r²SCAN predicts that Sc3Mn2RuGe3 (space group Amm2) has an energy above hull of 0.0 meV/atom, a cohesive energy of 4.80 eV/atom, a states at Fermi level of 0.54 per eV per atom, an unenhanced Sommerfeld coefficient of 11.52 mJ/(mol K²) and a density of 6.11 g/cm³. r2SCAN+rVV10 gives monoclinic WTe2 (tungsten telluride) (space group C2/m) an energy above hull of 0.0 meV/atom, a cohesive energy of 4.58 eV/atom, a states at Fermi level of 0.15 per eV per atom, an unenhanced Sommerfeld coefficient of 1.05 mJ/(mol K²), a density of 9.21 g/cm³ and a formation energy with spin-orbit coupling of -0.096 eV/atom. In experiments on WTe2 (Pmn21), the formation enthalpy is -0.131 eV/atom (single crystal, 298.15 K, fluorine combustion calorimetry). In experiments on WTe2 (orthorhombic, Pmn21), the density is 9.43 g/cm³ (298 K). r²SCAN predicts that tetragonal BaSr2Ca9 intermetallic (space group P4/mmm) has an energy above hull of 28 meV/atom, a cohesive energy of 2.01 eV/atom, a states at Fermi level of 1.02 per eV per atom, an unenhanced Sommerfeld coefficient of 28.9 mJ/(mol K²) and a density of 1.98 g/cm³. r²SCAN predicts that hexagonal CaRh6Sb4 (calcium rhodium antimonide) (space group P-6m2) has an energy above hull of 0.0 meV/atom, a cohesive energy of 4.70 eV/atom, a states at Fermi level of 0.49 per eV per atom, an unenhanced Sommerfeld coefficient of 12.8 mJ/(mol K²), a density of 9.54 g/cm³ and a formation energy with spin-orbit coupling of -0.605 eV/atom. r²SCAN predicts that cubic SrMnAl3 intermetallic (space group Pm-3m) has an energy above hull of 139 meV/atom, a cohesive energy of 3.33 eV/atom, a states at Fermi level of 0.09 per eV per atom, an unenhanced Sommerfeld coefficient of 1.00 mJ/(mol K²) and a density of 3.52 g/cm³. r²SCAN gives V3Cr3As2 (space group R32) an energy above hull of 130 meV/atom, a cohesive energy of 4.03 eV/atom, a states at Fermi level of 0.58 per eV per atom, an unenhanced Sommerfeld coefficient of 10.88 mJ/(mol K²) and a density of 7.70 g/cm³. r²SCAN gives hexagonal Ce3NiPt2In3 intermetallic (space group P-62m) an energy above hull of 0.0 meV/atom, a cohesive energy of 4.80 eV/atom, a states at Fermi level of 1.47 per eV per atom, an unenhanced Sommerfeld coefficient of 31.32 mJ/(mol K²), a density of 9.94 g/cm³ and a formation energy with spin-orbit coupling of -0.896 eV/atom. r²SCAN gives ScNi2Pt (space group P4/mmm) an energy above hull of 0.0 meV/atom, a cohesive energy of 5.44 eV/atom, a states at Fermi level of 0.59 per eV per atom, an unenhanced Sommerfeld coefficient of 5.56 mJ/(mol K²), a density of 10.9 g/cm³ and a formation energy with spin-orbit coupling of -0.673 eV/atom. r2SCAN+U gives hexagonal TiO (titanium oxide) (space group P-62m) an energy above hull of 13 meV/atom, a states at Fermi level of 0.10 per eV per atom, an unenhanced Sommerfeld coefficient of 0.48 mJ/(mol K²) and a density of 5.06 g/cm³. As measured, TiO (cubic, Fm-3m) has a density of 4.95 g/cm³ (298 K). r²SCAN predicts that tetragonal Ni5Cu2Zn intermetallic (space group I4/mmm) has an energy above hull of 38 meV/atom, a cohesive energy of 4.09 eV/atom, a states at Fermi level of 0.69 per eV per atom, an unenhanced Sommerfeld coefficient of 13.04 mJ/(mol K²) and a density of 9.21 g/cm³. r²SCAN predicts that Nb2RhAu2 (space group Immm) has an energy above hull of 24 meV/atom, a cohesive energy of 5.29 eV/atom, a states at Fermi level of 0.62 per eV per atom, an unenhanced Sommerfeld coefficient of 7.30 mJ/(mol K²), a density of 13.66 g/cm³ and a formation energy with spin-orbit coupling of -0.283 eV/atom. r²SCAN predicts that La8InAl2 (space group Immm) has an energy above hull of 68 meV/atom, a cohesive energy of 3.99 eV/atom, a states at Fermi level of 1.02 per eV per atom, an unenhanced Sommerfeld coefficient of 26.3 mJ/(mol K²) and a density of 6.04 g/cm³. r²SCAN gives orthorhombic PdAu6Zn5 intermetallic (space group Cmmm) an energy above hull of 24 meV/atom, a cohesive energy of 2.91 eV/atom, a states at Fermi level of 0.29 per eV per atom, an unenhanced Sommerfeld coefficient of 8.0 mJ/(mol K²), a density of 14.15 g/cm³ and a formation energy with spin-orbit coupling of -0.250 eV/atom. r²SCAN gives monoclinic Y6SbP3S2 (space group C2/m) an energy above hull of 42 meV/atom, a cohesive energy of 5.56 eV/atom, a states at Fermi level of 0.28 per eV per atom, an unenhanced Sommerfeld coefficient of 7.9 mJ/(mol K²), a density of 4.78 g/cm³ and a formation energy with spin-orbit coupling of -1.946 eV/atom. r²SCAN gives NaNiPu2S4 (space group Cmcm) an energy above hull of 61 meV/atom, a cohesive energy of 4.66 eV/atom, a states at Fermi level of 0.40 per eV per atom, an unenhanced Sommerfeld coefficient of 7.52 mJ/(mol K²), a density of 6.48 g/cm³ and a formation energy with spin-orbit coupling of -1.642 eV/atom. r²SCAN gives orthorhombic Ti2Rh5Ga intermetallic (space group Pbam) an energy above hull of 0.0 meV/atom, a cohesive energy of 5.77 eV/atom, a states at Fermi level of 0.56 per eV per atom, an unenhanced Sommerfeld coefficient of 10.56 mJ/(mol K²) and a density of 10.11 g/cm³. r²SCAN predicts that hexagonal Y3Mg3Ir2Zn intermetallic (space group P-62m) has an energy above hull of 26 meV/atom, a cohesive energy of 4.25 eV/atom, a states at Fermi level of 0.54 per eV per atom, an unenhanced Sommerfeld coefficient of 11.52 mJ/(mol K²), a density of 6.95 g/cm³ and a formation energy with spin-orbit coupling of -0.544 eV/atom. r²SCAN predicts that orthorhombic Ti2Mn intermetallic (space group Cmcm) has an energy above hull of 19 meV/atom, a cohesive energy of 4.26 eV/atom, a states at Fermi level of 0.77 per eV per atom, an unenhanced Sommerfeld coefficient of 5.46 mJ/(mol K²) and a density of 5.73 g/cm³. r²SCAN gives tetragonal Zr4ZnAs (zirconium zinc arsenide) (space group P4/mcc) an energy above hull of 52 meV/atom, a cohesive energy of 5.13 eV/atom, a states at Fermi level of 0.76 per eV per atom, an unenhanced Sommerfeld coefficient of 10.74 mJ/(mol K²) and a density of 7.02 g/cm³. r²SCAN gives rhombohedral Na3Cr3VSe8 (sodium chromium vanadium selenide) (space group R-3m) an energy above hull of 25 meV/atom, a cohesive energy of 3.60 eV/atom, a states at Fermi level of 0.27 per eV per atom, an unenhanced Sommerfeld coefficient of 9.4 mJ/(mol K²) and a density of 4.62 g/cm³. r²SCAN gives orthorhombic La4Pt2In intermetallic (space group Pbam) an energy above hull of 100 meV/atom, a cohesive energy of 5.07 eV/atom, a states at Fermi level of 0.67 per eV per atom, an unenhanced Sommerfeld coefficient of 10.99 mJ/(mol K²), a density of 8.64 g/cm³ and a formation energy with spin-orbit coupling of -0.846 eV/atom. r²SCAN gives La4As3O4 (space group Amm2) an energy above hull of 0.0 meV/atom, a cohesive energy of 6.01 eV/atom, a states at Fermi level of 0.07 per eV per atom, an unenhanced Sommerfeld coefficient of 1.9 mJ/(mol K²) and a density of 5.95 g/cm³. r²SCAN gives rhombohedral Ti5Pt2C3 (titanium platinum carbide) (space group R-3m) an energy above hull of 59 meV/atom, a cohesive energy of 6.70 eV/atom, a states at Fermi level of 0.67 per eV per atom, an unenhanced Sommerfeld coefficient of 15.9 mJ/(mol K²), a density of 8.83 g/cm³ and a formation energy with spin-orbit coupling of -0.931 eV/atom. r²SCAN gives tetragonal Ti2NbAlC (titanium niobium aluminum carbide) (space group P4/mmm) an energy above hull of 109 meV/atom, a cohesive energy of 5.95 eV/atom, a states at Fermi level of 0.27 per eV per atom, an unenhanced Sommerfeld coefficient of 3.25 mJ/(mol K²) and a density of 5.09 g/cm³. r²SCAN predicts that cubic Y3AlC (yttrium aluminum carbide) (space group Pm-3m) has an energy above hull of 0.0 meV/atom, a cohesive energy of 5.25 eV/atom, a states at Fermi level of 0.09 per eV per atom, an unenhanced Sommerfeld coefficient of 1.10 mJ/(mol K²) and a density of 4.35 g/cm³. r²SCAN gives cubic MgZn4Sn intermetallic (space group F-43m) an energy above hull of 126 meV/atom, a cohesive energy of 1.77 eV/atom, a states at Fermi level of 0.32 per eV per atom, an unenhanced Sommerfeld coefficient of 4.56 mJ/(mol K²), a density of 6.44 g/cm³ and a formation energy with spin-orbit coupling of 0.040 eV/atom. r²SCAN predicts that L12 MnPt3 (space group Pm-3m) has an energy above hull of 0.0 meV/atom, a cohesive energy of 5.58 eV/atom, a states at Fermi level of 0.72 per eV per atom, an unenhanced Sommerfeld coefficient of 6.80 mJ/(mol K²), a density of 17.8 g/cm³ and a formation energy with spin-orbit coupling of -0.492 eV/atom. r²SCAN predicts that tetragonal BaSc2As2O (space group P4/mmm) has an energy above hull of 38 meV/atom, a cohesive energy of 5.23 eV/atom, a states at Fermi level of 0.15 per eV per atom, an unenhanced Sommerfeld coefficient of 2.04 mJ/(mol K²) and a density of 4.93 g/cm³. r²SCAN gives Cr2Pd3Pt3 (space group Pmmm) an energy above hull of 25 meV/atom, a cohesive energy of 4.80 eV/atom, a states at Fermi level of 1.27 per eV per atom, an unenhanced Sommerfeld coefficient of 23.84 mJ/(mol K²), a density of 14.13 g/cm³ and a formation energy with spin-orbit coupling of -0.252 eV/atom. r²SCAN gives orthorhombic Mg3Al2 intermetallic (space group Cmmm) an energy above hull of 59 meV/atom, a cohesive energy of 2.42 eV/atom, a states at Fermi level of 0.40 per eV per atom, an unenhanced Sommerfeld coefficient of 4.75 mJ/(mol K²) and a density of 2.10 g/cm³. r²SCAN gives tetragonal ordered Zr0.5Ti2.5Mn2 (space group P4/mmm) an energy above hull of 30 meV/atom, a cohesive energy of 4.27 eV/atom, a states at Fermi level of 0.97 per eV per atom, an unenhanced Sommerfeld coefficient of 11.40 mJ/(mol K²) and a density of 6.11 g/cm³. r²SCAN predicts that monoclinic La3Zr2TaN6 (lanthanum zirconium tantalum nitride) (space group C2/m) has an energy above hull of 33 meV/atom, a cohesive energy of 6.63 eV/atom, a states at Fermi level of 0.30 per eV per atom, an unenhanced Sommerfeld coefficient of 8.5 mJ/(mol K²), a density of 8.44 g/cm³ and a formation energy with spin-orbit coupling of -1.643 eV/atom.